First-principles data

1. ZrAgInSn [Pmmm]: r²SCAN unit cell volume 83.87 Å³, number of formula units Z 1
2. YAu2Ga3 [C2/m]: r²SCAN unit cell volume (Z = 4) 459.8 Å³
3. CdI2-type calcium diiodide: MACE-MPA-0+D3(BJ) (machine-learned potential) unit cell volume 120.6 Å³, number of formula units Z 1
4. PbBiVO5 [C2/m]: r²SCAN unit cell volume 487.4 Å³, number of atoms in the cell 32
5. Ca₂Fe(CN)₆ [P3̄1m]: r²SCAN+rVV10 unit cell volume (15 atoms) 231.2 Å³
6. tetragonal pentatantalum trisilicide: r²SCAN unit cell volume 505.3 Å³, number of formula units Z 4
7. Ce₂Rh₃Ge₅ [Ibam]: r²SCAN unit cell volume (40 atoms) 736.4 Å³
8. Zn₂TaN₃ [P31m]: HSE unit cell volume 154.4 Å³, number of atoms in the cell 12, volume per atom 12.87 Å³
9. Ni₂AuCu₈ [C2/m]: GGA-PBEsol unit cell volume (Z = 2) 256.7 Å³, volume per atom 11.67 Å³
10. MoP [I41md]: GGA-PBE unit cell volume 116.7 Å³, number of atoms in the cell 8
11. thallium gallium ditelluride [I4/mcm]: r²SCAN+D4 unit cell volume 496.0 Å³, number of formula units Z 4
12. strontium orthogermanate [Fddd]: HSE unit cell volume (56 atoms) 903.1 Å³, volume per atom 16.13 Å³
13. RbCu₄TeS₂ [P4/mmm]: r²SCAN unit cell volume (Z = 1) 156.2 Å³
14. Sr2CoH5 [I4mm]: r²SCAN+rVV10 unit cell volume (Z = 2) 201.8 Å³
15. MoTe₄Br [P1̄]: r²SCAN+D3(BJ) unit cell volume (Z = 2) 364.7 Å³
16. LaYGeN₂O₂ [P3m1]: MS-B86bl unit cell volume (Z = 1) 120.6 Å³
17. NaSrHfNbO₆ [P4₂/mmc]: HSE unit cell volume (20 atoms) 260.5 Å³, volume per atom 13.03 Å³
18. ScRuGa₂ [Fm3̄m]: r²SCAN+SOC unit cell volume 244.4 Å³, number of atoms in the cell 16, volume per atom 15.28 Å³
19. Li₂Be₂PSb [P4mm]: GGA-PBEsol unit cell volume 90.88 Å³, number of formula units Z 1, volume per atom 15.15 Å³
20. Al₆PAs₅ [P3m1]: MACE-MPA-0 (machine-learned potential) unit cell volume 276.4 Å³, number of formula units Z 1, volume per atom 23.03 Å³
21. yttrium cyanamide [R3̄c]: r²SCAN unit cell volume (hexagonal axes, Z = 6) 1072 Å³
22. InAlBSb₃ [P3m1]: HSE unit cell volume 163.3 Å³, number of atoms in the cell 6, volume per atom 27.21 Å³
23. AlSe [Pnnm]: r²SCAN unit cell volume (Z = 4) 213.4 Å³
24. CsCl-type TmCd [Pm-3m]: LAK unit cell volume (Z = 1) 52.50 Å³, volume per atom 26.25 Å³